beta-trisilicon tetranitride (space group P63/m, no. 176); GGA-PBEsol; volume of the conventional unit cell (14 atoms) 147.5 Å³